DFT results

Co$_2$MoGa (space group Fm-3m, cubic) was studied in r2SCAN, where its interband ε2 (3 eV) equals 29 and its interband ε2 (5 eV) equals 8.7.